Calculated properties

HSE06 with spin–orbit coupling run on orthorhombic silicon diarsenide finished: intrinsic σ/τ along the a axis at 900 K = 0.00063 ×10¹⁸ per Ω m s, σ_bb/τ at zero doping and T = 900 K = 0.00039 ×10¹⁸ per Ω m s, intrinsic c-axis conductivity normalised by the relaxation time τ at 900 K = 0.0013 ×10¹⁸ per Ω m s
r²SCAN with spin–orbit coupling run on BaCaSn [Pnma] (remark: The undoped crystal's own electrons and holes change the coefficient by 10 μV/K or more up to 10¹⁹ per cm³ at 600 K and up to 10²⁰ at 900 K, and the second set's often at heavier doping and lower temperature too. Those values, of which some even have their sign reversed, hang on the gap, and on giving electrons and holes the same relaxation time. r2SCAN usually makes a gap too narrow. HSE06 gives these bands a gap of 0.57 eV) finished: intrinsic c-axis conductivity normalised by the relaxation time τ at 300 K = 0.00013 ×10¹⁸ per Ω m s, intrinsic c-axis conductivity normalised by the relaxation time τ at 600 K = 0.032 ×10¹⁸ per Ω m s, intrinsic c-axis conductivity normalised by the relaxation time τ at 900 K = 0.25 ×10¹⁸ per Ω m s
HSE06 with spin–orbit coupling run on monoclinic Cu2Ga2Te3Se [C2] finished: electrical conductivity per relaxation time σ/τ of the undoped material in its most conductive direction at 600 K = 3.2e-05 ×10¹⁸ per Ω m s, electrical conductivity per relaxation time σ/τ of the undoped material in its most conductive direction at 900 K = 0.0032 ×10¹⁸ per Ω m s, second-largest eigenvalue of the σ/τ tensor at zero doping and 600 K = 2.9e-05 ×10¹⁸ per Ω m s, second-largest eigenvalue of the σ/τ tensor at zero doping and 900 K = 0.0029 ×10¹⁸ per Ω m s, lowest principal conductivity over scattering time at 600 K without doping = 2.6e-05 ×10¹⁸ per Ω m s, lowest principal conductivity over scattering time at 900 K without doping = 0.0024 ×10¹⁸ per Ω m s
HSE06 with spin–orbit coupling run on rhombohedral Cu4SnP10 [R3m] finished: intrinsic conductivity per unit relaxation time (σ/τ) at T = 600 K = 0.00018 ×10¹⁸ per Ω m s, intrinsic conductivity per unit relaxation time (σ/τ) at T = 900 K = 0.014 ×10¹⁸ per Ω m s